SrMo2Si2C (P4/mmm) was studied in PBEsol+DMFT, where its electronic specific heat coefficient equals 8.208 mJ/(mol K²).
Na2ScRuO6 (I4/mmm) was studied in PBEsol+DMFT, where its electronic specific heat coefficient equals 10.34 mJ/(mol K²).